Computed values

According to r²SCAN, Ta₂CuB₂ [C2/m, No. 12] has a unit cell volume (Z = 32) of 1806 Å³. According to PET-MAD-S 1.6 (machine-learned potential), MgScS₂I [I4̄m2, No. 119] has a unit cell volume of 268.2 Å³ and a number of formula units Z of 2. According to PET-MAD-S 1.6 (machine-learned potential), Sn₃STe₂ [I4/mmm, No. 139] has a unit cell volume (12 atoms) of 360.8 Å³. According to GGA-PBEsol, NbPd₆Sb [P4/mmm, No. 123] has a volume of the unit cell (Z = 1) of 123.6 Å³ and a volume per atom of 15.45 Å³.